Calculated properties

| Crystal | Functional | Result |
|---|---|---|
| hexagonal ZnO (11-20)/TiO2 (112) (I4_1/amd) interface | r2SCAN+rVV10 | W_sep 1.57 J m-2; closest atomic contact across the interface 1.90 Å; interface dipole barrier -1.26 eV |
| trigonal SiTe2 (10-10)/cubic AuZn (111) interface | r2SCAN+rVV10 | W_sep 1.08 J m-2; closest atomic contact across the interface 2.40 Å; work function difference (SiTe2 minus AuZn) -0.06 eV |